Computed values

- WIr2Ga (P4/mmm): LAK (remark: doubtful: it includes the strain energy of another functional's geometry) formation energy -0.41 eV per atom
- LaMg3As3 (R-3), at 300 K: r2SCAN+rVV10 frequency below which heat is carried in 100 nm grains (50%) 57 cm-1, frequency below which heat is carried in 100 nm grains (90%) 125 cm-1
- PbZrO3 (Pnma), holes: HSE06 with spin–orbit coupling Seebeck coefficient at 900 K (doping 1e+18 per cm³) 720 μV/K, Seebeck coefficient at 900 K (doping 1e+19 per cm³) 522 μV/K, Seebeck coefficient at 900 K (doping 1e+20 per cm³) 325 μV/K, Seebeck coefficient at 900 K (doping 1e+21 per cm³) 144 μV/K
- Ni5SiAs (P4/mmm), +1% uniaxial strain along [001]: DFT-PBEsol volume 11.5 Å³ per atom
- C2H6Cl4STe (P21/c): r2SCAN with spin–orbit coupling r2SCAN gap with the coupling 2.49 eV
- Mn12Ge11O33(CO3) (P1): DFT-HSE06 theoretical band gap 2.28 eV
- Sr18La2MgRu9O40 (C2/m, no. 12): DFT-r2SCAN nearest neighbours (Mg–O) 1.94 Å, nearest neighbours (Ru–O) 1.94 Å, nearest neighbours (Sr–O) 2.34 Å, nearest neighbours (La–O) 2.50 Å
- HfZrRh2Sb2 (P-4m2), (112) surface: DFT-r2SCAN surface energy 1.72 J/m²